First-principles data

When tetragonal lithium difluorophosphate [P-421m] is calculated with rev-vdW-DF2, the calculated least direct gap is 5.91 eV.
When monoclinic cobaltic oxide [C2/m] is calculated with r2SCAN+U+rVV10, the calculated least direct gap is 1.40 eV.
We ran HSE on tetragonal AlCuSr2O4 [P4/mmm] and found that its calculated least direct gap is 3.36 eV.
When tetragonal TaLaSr2O6 [I4/m] is calculated with HSE, the calculated least direct gap is 5.35 eV.
When monoclinic N3S4Br [P21/m] is calculated with r2SCAN+rVV10, the calculated least direct gap is 1.57 eV.
When cubic ThPtBa2O6 [Fm-3m] is calculated with HSE, the calculated least direct gap is 4.19 eV and the density is 8.59 g/cm³.
When tetragonal Sn2KBr5 [I4/mcm] is calculated with HSEsol, the calculated least direct gap is 3.16 eV, the calculated band gap with spin-orbit coupling is 2.85 eV, the density is 4.56 g/cm³ and the energy above competing phases is -14 meV/atom.
When monoclinic Zn2Si2AsP3 [Pc] is calculated with r2SCANh, the calculated least direct gap is 2.22 eV, the density is 3.78 g/cm³ and the energy above competing phases is 11 meV/atom.
When trigonal AlLuCO [P-3m1] is calculated with HSE, the calculated least direct gap is 2.33 eV.
We ran HSE on orthorhombic potassium aurate [Pmmm] and found that its calculated least direct gap is 3.40 eV.
When monoclinic CrFeSiO5 [C2/c] is calculated with r2SCAN+U, the calculated least direct gap is 1.95 eV.
When rhombohedral Ta3YS6 [R32] is calculated with HSE, the calculated least direct gap is 1.51 eV.